Formula; Space group; Case; Functional; Result
NbRh; P4/mmm; (101) surface, 9.1 Å film; PBEsol+DMFT; electronic heat capacity coefficient γ 5.188 mJ/(mol K²)
Al12 Re1; Im-3; -; r2SCAN, harmonic; "ratio of the lowest phonon gap's upper edge to its lower (1 if there is no gap) by r2SCAN 1; zero-point energy by r2SCAN 45.3 meV per atom; vibrational entropy at 298 K by r2SCAN 311 J/(mol K)"
Ge2 In1 Te3 Y6; C2/m; -; r2SCAN+rVV10; "energy above hull 73 meV/atom; cohesive energy 4.97 eV/atom; states at Fermi level 0.32 per eV per atom; unenhanced Sommerfeld coefficient 9.0 mJ/(mol K²); density 5.79 g/cm³; formation energy with spin-orbit coupling -1.274 eV/atom"
half-Heusler HfNiSi; -; -; DFT (r2SCAN); "isochoric heat capacity (50 K) 12.6 J/(mol K); isochoric heat capacity (100 K) 35.1 J/(mol K); isochoric heat capacity (200 K) 59.1 J/(mol K); isochoric heat capacity (298 K) 66.9 J/(mol K); isochoric heat capacity (600 K) 72.9 J/(mol K); isochoric heat capacity (1000 K) 74.1 J/(mol K)"